Computed values

We ran r2SCAN meta-GGA on BaIrGa₄ (#51) and found that its E_above_hull is 36 meV/atom, its cohesive energy per atom is 3.94 eV per atom, its D(E_F) is 0.33 per eV per atom, its Sommerfeld constant without mass enhancement is 4.68 mJ/(mol K²), its crystal density is 7.93 g cm⁻³ and its energy of formation including the spin-orbit interaction is -0.517 eV per atom.
We ran r2SCAN meta-GGA on Cu₃Zn₂Ga (#65) and found that its E_above_hull is 28 meV/atom, its cohesive energy per atom is 3.01 eV per atom, its D(E_F) is 0.19 per eV per atom, its Sommerfeld constant without mass enhancement is 2.70 mJ/(mol K²) and its crystal density is 8.56 g cm⁻³.
When LaPdScSe₃ (#11) is calculated with r2SCAN meta-GGA, the E_above_hull is 40 meV/atom, the cohesive energy per atom is 5.05 eV per atom, the D(E_F) is 0.04 per eV per atom, the Sommerfeld constant without mass enhancement is 0.48 mJ/(mol K²) and the crystal density is 6.43 g cm⁻³.
We ran r2SCAN meta-GGA on Ba₂Si (#189) and found that its E_above_hull is 34 meV/atom, its cohesive energy per atom is 3.33 eV per atom, its D(E_F) is 0.02 per eV per atom, its Sommerfeld constant without mass enhancement is 0.15 mJ/(mol K²) and its crystal density is 4.38 g cm⁻³.
When C15b ZrNi₅ is calculated with PBEsol+DMFT at 600 K with a fixed double counting, the minimum of the magnetic-ion character at the VBM and at the CBM (DMFT, 0 if gapless or if the gap is set by a wide band) is 0.00 % and the electronic heat capacity coefficient by DMFT is 32.16 mJ/(mol K²). When it is measured, the Sommerfeld coefficient is 34.5 mJ/(mol K²) (AuBe5 type).
When ZrFeAl (#38) is calculated with PET-OMat, by thermodynamic integration, the melting point predicted by a universal machine-learning interatomic potential is 1310 K, the uMLIP-predicted latent heat of melting is 57.9 kJ/mol and the ΔV/V on melting (uMLIP) is 4.2 %.
We ran r2SCAN meta-GGA on Ga₈As₇N (#216) and found that its equilibrium volume at 300 K is 21.30 A^3/atom, its density at 300 K is 5.34 g cm⁻³, its static bulk modulus is 77 GPa, its bulk modulus K at T = 0 K is 76 GPa, its bulk modulus K at T = 300 K is 75 GPa and its heat capacity at constant pressure (T = 300 K) is 370 J/(mol K).
We ran PBEsol+DMFT on In₄Fe₃RuGa₄ (#44) and found that its coefficient of the T-linear term in the electronic heat capacity is 69.35 mJ/(mol K²).